First-principles data

With r2SCAN, we obtain for the (010) surface of Eu2SiN3 in Cmce (outermost layer Eu, subsurface N) a local magnetic moment of the topmost Eu atoms of 6.48 μ_B.

Calculations on yttrium copper germanide (YCuGe3) in P2/m with r2SCAN yield an average QTAIM atomic volume of Y of 16.1 Å^3, an average QTAIM atomic volume of Cu of 14.7 Å^3 and an average QTAIM atomic volume of Ge of 21.0 Å^3.

With r2SCAN+rVV10, we obtain for lanthanum yttrium silver antimonide (LaYAg2Sb4) in P4mm an elastic shear modulus of 35.8 GPa, a Young's modulus (Y) of 92.0 GPa, a Poisson ratio of 0.29, a ρ of 7.63 g/cm3, a bulk modulus of 69.8 GPa and an A^U of 0.39.

Calculations on rubidium tin sulfide (Rb2SnS3) in C2/m with r2SCAN+rVV10 yield an occupation n_4p per Rb atom of 6.0, a band center ε_4p − E_VBM of occupied Rb states of -9.73 eV, an occupation n_5s per Sn atom of 1.1, a band center ε_5s − E_VBM of occupied Sn states of -7.72 eV, an occupation n_5p per Sn atom of 2.0 and an occupation n_3p per S atom of 4.9.

With r2SCAN, we obtain for scandium iron germanide (ScFeGe) in P-62m a first moment of the normalized scandium partial phonon density of states of 202 cm⁻¹, a first moment of the normalized iron partial phonon density of states of 184 cm⁻¹ and a first moment of the normalized germanium partial phonon density of states of 178 cm⁻¹.

With r2SCAN, we obtain for LiPO2F2 in C2/c a r2SCAN-calculated gap in the absence of spin-orbit effects of 6.70 eV.

Calculations on bismuth copper vanadium oxide (Bi4Cu3V2O14) in P-1 with r2SCAN (remark: has imaginary modes; without LO-TO splitting) yield a highest phonon wavenumber at q = 0 (without LO–TO splitting) of 913 cm⁻¹.

With PET-OMAD-S (machine-learned potential), we obtain for the Pd-Cu compound Pd5Cu in Cmmm (under biaxial strain of -0.75% in the (001) plane) a strain energy per atom of 0.609 meV/atom and an average in-plane normal stress (+ tensile, − compressive) of -0.939 GPa.